Computed values

* MgVIrZn [F-43m]: r2SCAN median optical transition energy 1.295 eV
* tetragonal CsSnBr3, constrained to the CsPbBr3 lattice: r2SCAN median optical transition energy 4.404 eV
* AgRhGeS4 [Imma]: SCAN+rVV10 median optical transition energy 3.827 eV
* anatase TiO2 [I41/amd], -0.5% uniaxial strain along [100]: r2SCAN median optical transition energy 5.899 eV, strain energy 0.259 meV atom⁻¹, uniaxial tensile stress (negative in compression) -1.295 GPa
* LaAlSe2 [Cm], pressurized to 3 GPa: evGW0@r2SCAN median optical transition energy 5.209 eV
* RbCN [R3m]: PBEsol median optical transition energy 10.05 eV
* ordered In0.8Al0.2P0.8Sb0.2 [Imm2], ε_biax = +3% in the (001) plane, all other strains zero: PBEsol median optical transition energy 3.464 eV, strain energy 19.41 meV atom⁻¹, mean in-plane stress σ_∥ (positive = tensile) 3.764 GPa
* LaCu2BiO2Te2 [Cmm2]: r2SCAN median optical transition energy 3.654 eV
* CsSrBi [P4/nmm], pressurized to 1 GPa: r2SCAN median optical transition energy 3.596 eV
* Ca2TiO4 [I4/mmm]: HLE17 median optical transition energy 6.809 eV
* SrN6 [P2_1/m], +1% axial strain in the [100] direction: r2SCAN median optical transition energy 6.170 eV, strain energy 0.227 meV atom⁻¹, uniaxial tensile stress (negative in compression) 0.713 GPa
* LiSeAsS [Cm], (100) plane strained biaxially by +0.5%: HSE06+BSE median optical transition energy 1.642 eV
* Mg2PbZnTe4 [Pm]: PBEsol median optical transition energy 3.725 eV
* Si2As2O [Cmc2_1]: HSE06+BSE median optical transition energy 4.524 eV
* CuAgB2C8N8 [F-43m]: GW (G0W0 from r2SCAN) median optical transition energy 9.960 eV
* Ba2CPNI2 [Cm]: evGW0+BSE median optical transition energy 6.908 eV
* chalcopyrite ZnSnP2, (001) plane strained biaxially by -2%: PBEsol median optical transition energy 3.827 eV, strain energy 6.492 meV atom⁻¹, mean in-plane stress σ_∥ (positive = tensile) -2.331 GPa